Calculated properties

crystal, symmetry, functional, result
MgTi4O8, "P1, No. 1", HSE06, maximum absolute local magnetic moment on Ti (atomic-sphere integration) 0.65 μ_B
CoGaAlO4, "P41, No. 76", r2SCAN+U, E_above_hull 6 meV per atom; crystal density 5.32 g/cm³